Simulation summary

compound & symmetry & case & method & remark & result \\
\hline
La2Ir4As3P & P-4m2 & - & DFT (r2SCAN) & - & K0 167 GPa \\
PtAl & R-3m & - & rev-vdW-DF2 & - & mean density of states in a window of roughly ±0.2 eV centred on EF 0.352 states/eV per atom; average vF 8.532 10⁵ m/s \\
ZnTi5 & P-6m2 & - & DFT (PBEsol) & - & formation energy from the elements 0.00 eV atom⁻¹ \\
Nb2Rh2In & P4/mbm & - & DFT (r2SCAN) & - & ε2^inter(0.5 eV) 48; ε2^inter(0.75 eV) 35; ε2^inter(1 eV) 35; ε2^inter(1.25 eV) 40; ε2^inter(1.5 eV) 36; ε2^inter(2 eV) 29 \\
InGa3As4 & I-42m & at 6 GPa & DFT (PBEsol) & - & volume per atom 22.2 A^3/atom \\
K4Cu4Se3S & Imm2 & - & hybrid DFT (HSE06) & - & volume per atom 24.0 A^3/atom \\
Pt5TlSi & P4/mmm & - & DFT (r2SCAN) & - & median phonon energy weighted by contribution to the resistivity at 77 K 8.1 meV \\
Mg3Sc4Rh & P4/mmm & - & r2SCAN+rVV10 & doubtful & total magnetic moment per atom 0.04 μB per atom \\